{"compound": "CsB3H8", "space_group": "Cmcm", "method": "r2SCAN", "elastic constant (C11) [GPa]": 21.6, "elastic constant (C12) [GPa]": 4.3, "elastic constant (C13) [GPa]": 4.5, "elastic constant (C22) [GPa]": 29.2, "elastic constant (C23) [GPa]": 1.8, "elastic constant (C33) [GPa]": 26.6}
{"compound": "palladium zinc arsenide Pd8ZnAs2", "space_group": "Cm", "method": "r2SCAN", "elastic constant (C44) [GPa]": 29.0, "elastic constant (C55) [GPa]": 18.5, "elastic constant (C66) [GPa]": 40.4, "elastic constant (C15) [GPa]": -11.5, "elastic constant (C25) [GPa]": 3.7, "elastic constant (C35) [GPa]": 14.7}
{"compound": "BiCuS2", "space_group": "Pm", "method": "r2SCAN", "elastic constant (C46) [GPa]": 9.0}
{"compound": "Mn-Pd compound Mn7Pd9", "space_group": "I4/mmm", "method": "r2SCAN", "elastic constant (C11) [GPa]": 203, "elastic constant (C12) [GPa]": 97.3, "elastic constant (C13) [GPa]": 128, "elastic constant (C33) [GPa]": 206, "elastic constant (C44) [GPa]": 98.1, "elastic constant (C66) [GPa]": 82.9}
{"compound": "Sc-Zr-Al compound Sc4ZrAl", "space_group": "Cmmm", "method": "r2SCAN", "elastic constant (C11) [GPa]": 96.2, "elastic constant (C12) [GPa]": 44.1, "elastic constant (C13) [GPa]": 55.0, "elastic constant (C22) [GPa]": 120, "elastic constant (C23) [GPa]": 46.8, "elastic constant (C33) [GPa]": 95.6}
{"compound": "FeZnGe", "space_group": "Pmmm", "method": "r2SCAN", "elastic constant (C11) [GPa]": 176, "elastic constant (C12) [GPa]": 67.2, "elastic constant (C13) [GPa]": 67.6, "elastic constant (C22) [GPa]": 228, "elastic constant (C23) [GPa]": 9.0, "elastic constant (C33) [GPa]": 168}
{"compound": "Co-Ir compound CoIr3", "space_group": "C2/m", "method": "r2SCAN", "elastic constant (C11) [GPa]": 645, "elastic constant (C12) [GPa]": 134, "elastic constant (C13) [GPa]": 176, "elastic constant (C22) [GPa]": 648, "elastic constant (C23) [GPa]": 198, "elastic constant (C33) [GPa]": 574}
{"compound": "lanthanum aluminum oxide La4Al2O9", "space_group": "P2_1/c", "method": "r2SCAN", "elastic constant (C46) [GPa]": 1.0}
{"compound": "Sr3ScIrO6", "space_group": "R-3c", "method": "r2SCAN", "elastic constant (C11) [GPa]": 207, "elastic constant (C12) [GPa]": 82.9, "elastic constant (C13) [GPa]": 70.8, "elastic constant (C33) [GPa]": 269, "elastic constant (C44) [GPa]": 64.9, "elastic constant (C14) [GPa]": 10.7}
{"compound": "calcium yttrium iridium germanide CaYIrGe2", "space_group": "C2/m", "method": "r2SCAN", "elastic constant (C44) [GPa]": 46.7, "elastic constant (C55) [GPa]": 54.4, "elastic constant (C66) [GPa]": 31.2, "elastic constant (C15) [GPa]": -4.9, "elastic constant (C25) [GPa]": 7.3, "elastic constant (C35) [GPa]": 6.0}
{"compound": "magnesium nickel oxide MgNi2O4", "space_group": "Cmcm", "method": "r²SCAN+U", "elastic constant (C44) [GPa]": 97.9, "elastic constant (C55) [GPa]": 56.9, "elastic constant (C66) [GPa]": 69.6}
{"compound": "MoO(PO4)", "space_group": "Cc", "method": "r²SCAN+U and HSE06", "elastic constant (C44) [GPa]": 28.7, "elastic constant (C55) [GPa]": 76.9, "elastic constant (C66) [GPa]": 48.2, "elastic constant (C15) [GPa]": -67.2, "elastic constant (C25) [GPa]": 1.7, "elastic constant (C35) [GPa]": -24.9}
{"compound": "Ca4InGeN2", "space_group": "Amm2", "method": "r2SCAN", "elastic constant (C44) [GPa]": 28.5, "elastic constant (C55) [GPa]": 47.7, "elastic constant (C66) [GPa]": 36.9}
{"compound": "Y-Pt-Bi compound Y2Pt2Bi", "space_group": "P4/mbm", "method": "r2SCAN", "elastic constant (C11) [GPa]": 143, "elastic constant (C12) [GPa]": 86.3, "elastic constant (C13) [GPa]": 77.7, "elastic constant (C33) [GPa]": 141, "elastic constant (C44) [GPa]": 38.4, "elastic constant (C66) [GPa]": 39.2}
{"compound": "Hf-Ti-Pd compound HfTi2Pd", "space_group": "P4mm", "method": "r2SCAN", "elastic constant (C11) [GPa]": 212, "elastic constant (C12) [GPa]": 87.8, "elastic constant (C13) [GPa]": 116, "elastic constant (C33) [GPa]": 163, "elastic constant (C44) [GPa]": 77.8, "elastic constant (C66) [GPa]": 68.6}
{"compound": "Te3Se", "space_group": "C2/m", "method": "r²SCAN+rVV10", "elastic constant (C46) [GPa]": 15.5}